Computed values

Te on Cd's site in HgCdTe2 [Pmn21] was studied in r²SCAN+rVV10 with HSE06 band edges, where its (+/2+) thermodynamic transition level above the valence band edge equals 0.07 eV, its (+/2+) thermodynamic transition level below the conduction band edge equals 0.65 eV, its (0/+) thermodynamic transition level above the valence band edge equals 0.16 eV and its (0/+) thermodynamic transition level below the conduction band edge equals 0.56 eV. Within r²SCAN with HSE06 band edges, Cl on O's site in Na2Sb4O7 [C2/c] (site 8f at 0.21 0.32 0.04) (remark: further charges may be stable) is found to have a (−/+) thermodynamic transition level above the valence band edge of 2.62 eV and a (−/+) thermodynamic transition level below the conduction band edge of 1.42 eV. Within DFT-r2SCAN, Ta on Hf's site next to Y on Hf's site in HfZrO4 [Pc] (an ordered alloy) (remark: some electrons of Ta_Hf–Y_Hf(-4) may be the host's own; some electrons of Ta_Hf–Y_Hf(-5) may be the host's own; Ta_Hf–Y_Hf(-5) may not be converged) is found to have a (5−/4−) thermodynamic transition level above the valence band edge of 4.67 eV. Within r²SCAN with HSE06 band edges, an O interstitial (Oᵢ) in orthorhombic BaCO₃ (barium carbonate) [Pmmn] (remark: further charges may be stable) is found to have a (−/0) thermodynamic transition level above the valence band edge of 2.06 eV, a (−/0) thermodynamic transition level below the conduction band edge of 4.42 eV, a (2−/−) thermodynamic transition level above the valence band edge of 2.32 eV and a (2−/−) thermodynamic transition level below the conduction band edge of 4.15 eV. Within r²SCAN+rVV10 with HSE06 band edges, a substitutional Li impurity at the Zn site (Li_Zn) in rhombohedral Cd₄ZnSe₅ [R3m] (remark: further charges may be stable) is found to have a (−/0) thermodynamic transition level above the valence band edge of 0.11 eV and a (−/0) thermodynamic transition level below the conduction band edge of 1.46 eV. A substitutional F impurity at the O site (F_O) in monoclinic Ag₂SO₃ (silver sulphite) [P2₁/c] (site 4e at 0.35 0.22 0.78) was studied in DFT-HSE06, where its (0/+) thermodynamic transition level above the valence band edge equals 1.97 eV, its (0/+) thermodynamic transition level below the conduction band edge equals 1.54 eV, its (−/0) thermodynamic transition level above the valence band edge equals 1.98 eV and its (−/0) thermodynamic transition level below the conduction band edge equals 1.53 eV. Within DFT-HSE06, Ag on the As site (Ag_As) in monoclinic Rb₂AgAs₃Se₆ [P2₁/c] (site 4e at 0.28 0.09 0.65) is found to have a (−/0) thermodynamic transition level above the valence band edge of 1.00 eV, a (−/0) thermodynamic transition level below the conduction band edge of 1.14 eV, a (2−/−) thermodynamic transition level above the valence band edge of 1.10 eV and a (2−/−) thermodynamic transition level below the conduction band edge of 1.04 eV. A substitutional Sr impurity at the Si site (Sr_Si) in alpha-silicon nitride [P31c] (site 6c at 0.08 0.51 0) was studied in r²SCAN with HSE06 band edges, where its (2−/−) thermodynamic transition level above the valence band edge equals 3.18 eV and its (2−/−) thermodynamic transition level below the conduction band edge equals 2.96 eV. Within r²SCAN+rVV10 with HSE06 band edges, a Te vacancy (V_Te) in rhombohedral MgCd₄Te₅ [R3m] (site 3a at 0 0 0.55) (remark: further charges may be stable) is found to have a (0/2+) thermodynamic transition level above the valence band edge of 0.76 eV, a (0/2+) thermodynamic transition level below the conduction band edge of 1.02 eV, a (2−/0) thermodynamic transition level above the valence band edge of 1.57 eV and a (2−/0) thermodynamic transition level below the conduction band edge of 0.21 eV. A substitutional Ge impurity at the P site (Ge_P) in orthorhombic Li₃P₇ (trilithium heptaphosphide) [P2₁2₁2₁] (site 4a at 0.03 0.94 0.57) was studied in DFT-HSE06 (remark: further charges may be stable), where its (−/0) thermodynamic transition level above the valence band edge equals 0.45 eV and its (−/0) thermodynamic transition level below the conduction band edge equals 2.09 eV. Within PBE0, a substitutional Ga impurity at the Si site neighboring a substitutional C impurity at the O site (Ga_Si–C_O) in quartz (silicon dioxide) [P3₂21] (remark: C_O–Ga_Si(-3) may not be converged; C_O–Ga_Si can rearrange into a lower defect) is found to have a (3−/2−) thermodynamic transition level above the valence band edge of 6.79 eV. Within DFT-HSE06, Te on Sb's site in Ca2AuSb [Fm-3m] is found to have a (0/+) thermodynamic transition level above the valence band edge of 0.36 eV and a (0/+) thermodynamic transition level below the conduction band edge of 0.00 eV. Zn on the Ga site neighboring a substitutional N impurity at the O site (Zn_Ga–N_O) in monoclinic InGaZnO₄ (IGZO) [P2/m] (an ordered alloy) was studied in PBE0 (remark: the host may rearrange around N_O–Zn_Ga(+4); N_O–Zn_Ga(+4) may not be converged; N_O–Zn_Ga(+3) may not be converged), where its (3+/4+) thermodynamic transition level above the valence band edge equals 0.96 eV. C on Ga's site in wurtzite GaN [P63mc] was studied in DFT-r2SCAN, where its (+/2+) thermodynamic transition level above the valence band edge equals -0.27 eV. An O vacancy (V_O) in rhombohedral Sr₇Hf(BO₃)₆ [R-3] (site 18f at 0.01 0.74 0.8) was studied in DD-RSH-CAM, where its (2−/−) thermodynamic transition level above the valence band edge equals 8.00 eV and its (2−/−) thermodynamic transition level below the conduction band edge equals 0.28 eV. The Ru interstitial (Ruᵢ) in rhombohedral yttrium oxyfluoride [R-3m] was studied in r²SCAN with HSE06 band edges, where its (0/+) thermodynamic transition level above the valence band edge equals 4.59 eV, its (0/+) thermodynamic transition level below the conduction band edge equals 2.05 eV, its (−/0) thermodynamic transition level above the valence band edge equals 5.90 eV, its (−/0) thermodynamic transition level below the conduction band edge equals 0.75 eV, its (2−/−) thermodynamic transition level above the valence band edge equals 5.96 eV and its (2−/−) thermodynamic transition level below the conduction band edge equals 0.68 eV. Within DFT-HSE06, interstitial H in NaRhZrO4 [Imma] is found to have a (0/+) thermodynamic transition level above the valence band edge of 1.89 eV, a (0/+) thermodynamic transition level below the conduction band edge of 1.19 eV, a (−/0) thermodynamic transition level above the valence band edge of 2.22 eV and a (−/0) thermodynamic transition level below the conduction band edge of 0.86 eV. Within DFT-HSE06, a Sc vacancy (V_Sc) in rhombohedral Sc₆WO₁₂ [R-3] is found to have a (+/3+) thermodynamic transition level above the valence band edge of 1.11 eV, a (+/3+) thermodynamic transition level below the conduction band edge of 3.55 eV, a (0/+) thermodynamic transition level above the valence band edge of 1.62 eV and a (0/+) thermodynamic transition level below the conduction band edge of 3.04 eV. Within DFT-HSE06, Mg on the Sn site (Mg_Sn) in tetragonal MgSnN₂ (magnesium tin nitride) [I-42d] (remark: further charges may be stable) is found to have a (−/0) thermodynamic transition level above the valence band edge of 0.70 eV, a (−/0) thermodynamic transition level below the conduction band edge of 1.48 eV, a (2−/−) thermodynamic transition level above the valence band edge of 1.30 eV and a (2−/−) thermodynamic transition level below the conduction band edge of 0.88 eV. A substitutional O impurity at the F site (O_F) in rhombohedral CdPdF₆ [R-3] was studied in r²SCAN with HSE06 band edges, where its (0/+) thermodynamic transition level above the valence band edge equals 1.21 eV, its (0/+) thermodynamic transition level below the conduction band edge equals 2.88 eV, its (−/0) thermodynamic transition level above the valence band edge equals 3.32 eV and its (−/0) thermodynamic transition level below the conduction band edge equals 0.76 eV. Within r²SCAN with HSE06 band edges, a substitutional Mg impurity at the Cu site (Mg_Cu) in wurtz-stannite Cu₂CdSiSe₄ (remark: further charges may be stable) is found to have a (0/+) thermodynamic transition level above the valence band edge of 1.55 eV and a (0/+) thermodynamic transition level below the conduction band edge of 0.02 eV. Within r²SCAN with HSE06 band edges, a substitutional Sn impurity at the Bi site (Sn_Bi) in monoclinic Bi₂MgO₄ [C2/m] is found to have a (−/+) thermodynamic transition level above the valence band edge of 2.05 eV and a (−/+) thermodynamic transition level below the conduction band edge of 1.18 eV. As on Se's site in Sc2Se3 [C2/m] (site 8j at 0.25 0.34 0.76) was studied in DFT-HSE06 (remark: further charges may be stable), where its (2+/3+) thermodynamic transition level above the valence band edge equals 0.11 eV, its (2+/3+) thermodynamic transition level below the conduction band edge equals 1.29 eV, its (0/2+) thermodynamic transition level above the valence band edge equals 0.15 eV, its (0/2+) thermodynamic transition level below the conduction band edge equals 1.25 eV, its (−/0) thermodynamic transition level above the valence band edge equals 0.43 eV and its (−/0) thermodynamic transition level below the conduction band edge equals 0.97 eV. An oxygen divacancy (V_O–V_O) in wurtzite beryllia [P6₃mc] was studied in PBE0 (remark: v_O–v_O(-4) may not be converged), where its (4−/2−) thermodynamic transition level above the valence band edge equals 9.08 eV.